DFT results

orthorhombic trichromium dicarbide was studied in PBE0, where its spin magnetic moment μ<sub>S</sub> on the chromium atom equals 2.35 Bohr magnetons and its spin magnetic moment μ<sub>S</sub> on the carbon atom equals 0.21 Bohr magnetons.
Within RPBE, CrP4 (space group C2/c) is found to have a spin magnetic moment μ<sub>S</sub> on the chromium atom of 0.55 Bohr magnetons.
Within PBE+D3, tetragonal Cr<sub>5</sub>Si<sub>3</sub> is found to have a spin magnetic moment μ<sub>S</sub> on the chromium atom of 0.00 Bohr magnetons and a spin magnetic moment μ<sub>S</sub> on the silicon atom of 0.00 Bohr magnetons.
spinel cadmium dichromium tetraoxide (space group Fd-3m) was studied in HSE06, where its spin magnetic moment μ<sub>S</sub> on the chromium atom equals 2.49 Bohr magnetons.
thiospinel zinc thiochromite was studied in r2SCAN+D3 (remark: D3 may have made this false), where its spin magnetic moment μ<sub>S</sub> on the chromium atom equals 2.76 Bohr magnetons.